First-principles data

r2SCAN meta-GGA run on AuSn [Pnma, No. 62] finished: resistivity at 300 K with current parallel to a = 15 uOhm cm, ρb(300 K) = 16 uOhm cm, c-axis resistivity at 300 K = 15 uOhm cm; vs lab value: AuSn (P63/mmc): resistivity 11.1 μΩ cm (298 K); AuSn (P63/mmc): resistivity 8 μΩ cm (298 K)
r2SCAN meta-GGA run on Ca4PtGa3 [Pmm2, No. 25] finished: resistivity at 300 K with current parallel to a = 30 uOhm cm, ρb(300 K) = 38 uOhm cm, c-axis resistivity at 300 K = 140 uOhm cm
r2SCAN meta-GGA run on SmCuSn [P6_3mc, No. 186] finished: resistivity at 300 K with current parallel to a = 26 uOhm cm, c-axis resistivity at 300 K = 80 uOhm cm
r2SCAN meta-GGA run on TaRu7 [P-6m2] finished: resistivity at 300 K with current parallel to a = 28 uOhm cm, c-axis resistivity at 300 K = 18 uOhm cm
r2SCAN meta-GGA run on Pr2Ni2Sn [Immm] finished: resistivity at 300 K with current parallel to a = 45 uOhm cm, ρb(300 K) = 66 uOhm cm, c-axis resistivity at 300 K = 64 uOhm cm
PBEsol + spin-orbit coupling run on W2C [P-31m, No. 162] finished: resistivity at 300 K with current parallel to a = 52 uOhm cm, c-axis resistivity at 300 K = 48 uOhm cm; vs lab value: W2C (phase not stated): resistivity 80 μΩ cm; W2C (β): resistivity 81 μΩ cm (293 K)
r2SCAN meta-GGA run on Zr2NiP2 [P6_3/mmc, No. 194] finished: resistivity at 300 K with current parallel to a = 29 uOhm cm, c-axis resistivity at 300 K = 36 uOhm cm